We ran GFN1-xTB (tight binding) on h-BN (No. 194) (uniaxial strain ε = -1.2% along [1-100]) and found that its strain-induced change in total energy is 3.244 meV/atom and its stress along the uniaxial loading direction (positive for tension) is -9.476 GPa.

We ran MACE-MPA-0 (machine-learned potential) on Rb2TlInO4 (P2/m) (+2% biaxial strain in the (010) plane) and found that its strain-induced change in total energy is 4.747 meV/atom and its average in-plane stress (tensile positive) is 2.198 GPa.

We ran PET-MAD-S 1.6 (machine-learned potential) on HfNbTaTiC4 (No. 2) ((100)-plane biaxial strain: -1.6%) and found that its strain-induced change in total energy is 8.772 meV/atom and its average in-plane stress (tensile positive) is -8.010 GPa.

When Cu2CdO4 (No. 88) ((001)-plane biaxial strain: +1.5%) is calculated with r2SCAN meta-GGA, the strain-induced change in total energy is 2.767 meV/atom and the average in-plane stress (tensile positive) is 2.942 GPa.

When Ba2Ga3Al4Ge (No. 115) ((001)-plane biaxial strain: +4.5%) is calculated with HSE03 (remark: doubtful), the strain-induced change in total energy is 28.36 meV/atom.

When rock-salt YN (Fm-3m) (-1.5% biaxial strain in the (111) plane, other dimensions held) is calculated with revTPSS, the strain-induced change in total energy is 9.188 meV/atom and the average in-plane stress (tensile positive) is -6.567 GPa.

When ordered Sn0.125Si0.875 (No. 160) (-3% (0001) biaxial strain, out-of-plane dimension fixed) is calculated with MS0, the strain-induced change in total energy is 30.38 meV/atom and the average in-plane stress (tensile positive) is -7.645 GPa.

When CuPb2As3 (No. 9) ((010)-plane biaxial strain: -1.5%) is calculated with PET-MAD-S 1.6 (machine-learned potential), the strain-induced change in total energy is 3.334 meV/atom and the average in-plane stress (tensile positive) is -1.285 GPa.

When CdCN2 (No. 166) ((11-20)-plane biaxial strain: -0.8%) is calculated with DFT (PBEsol), the strain-induced change in total energy is 1.025 meV/atom and the average in-plane stress (tensile positive) is -1.528 GPa.

When Co3Ni4 (No. 146) (strained +1.5% in shear between [1-100] and [0001]) is calculated with MEAM (force field), the strain-induced change in total energy is 0.618 meV/atom and the τ is 1.203 GPa.

When NaYAs2O7 (C2) (-1% uniaxial strain along [100]) is calculated with DFT (PBEsol), the strain-induced change in total energy is 0.373 meV/atom and the stress along the uniaxial loading direction (positive for tension) is -0.825 GPa.

When Sr2H4SeS3 (No. 8) (under uniaxial strain of -3% in the [001] direction, other dimensions fixed) is calculated with rVV10, the strain-induced change in total energy is 2.310 meV/atom and the stress along the uniaxial loading direction (positive for tension) is -1.109 GPa.